Task: estimate the r2SCAN+rVV10 result for C6H14ClGdN10O7 in P-1, No. 2.
Answer: shear modulus 11.0 GPa, modulus of elasticity in tension 28.4 GPa, ν 0.28, density ρ 2.31 g/cc, B 18.8 GPa and universal elastic anisotropy index 2.8